Computed values

## cubic perovskite SrNbO3 (space group Pm-3m)
DFT-r2SCAN results
unit cell volume: 65.87 Å³
number of atoms in the cell: 5
volume per atom: 13.17 Å³

## Ru3MoTa2Si3 (space group Amm2, orthorhombic)
PET-OMAD-S (machine-learned potential) results
unit cell volume (18 atoms): 254.9 Å³

## potassium dithioferrate (space group C2/c, monoclinic)
DFT-r2SCAN results
unit-cell volume (Z = 4): 400.3 Å³

## ZnCd4S5 (space group I-4m2, tetragonal)
r²SCAN+SOC results
cell volume V: 482.1 Å³
number of formula units Z: 2
volume per atom: 24.11 Å³

## Ni5Ba2Ge4 (space group C2/m, monoclinic)
DFT-PBE results
cell volume (Z = 2): 426.1 Å³

## Na2Be4(B2O5)(BO3)2 (space group P1)
DFT-PBE results
cell volume (Z = 8): 1665 Å³
volume per atom: 9.910 Å³

## Nb2HfBa2Cs2O10 (space group I4/mmm, tetragonal)
DFT-r2SCAN results
cell volume: 544.0 Å³
number of atoms in the cell: 34

## Y3LaCa3O9 (space group R3, rhombohedral)
MACE-MPA-0+D3(BJ) (machine-learned potential) results
unit cell volume (hexagonal axes, Z = 3): 750.9 Å³

## SnCoIrMn (space group F-43m, cubic)
DFT-PBEsol results
conventional cell volume (16 atoms): 227.9 Å³

## TiSc4Zn3Ag8F28 (space group Pm, monoclinic)
DFT-r2SCAN results
unit cell volume: 624.4 Å³
number of formula units Z: 1

## TiAg (space group P4/mmm)
DFT-r2SCAN results
unit-cell volume: 33.56 Å³
number of formula units Z: 1

## La2GeSi (space group Pmc21, orthorhombic)
rev-vdW-DF2 results
volume of the unit cell: 207.5 Å³
number of formula units Z: 2